Calculated properties

Y6AsSe5 (C2/m) by GGA-PBEsol → Debye temperature from elastic wave velocities 301.4 K
AuCaAs (P6̄m2) by PET-OMAD-S (machine-learned potential) → Debye temperature from elastic wave velocities 226.4 K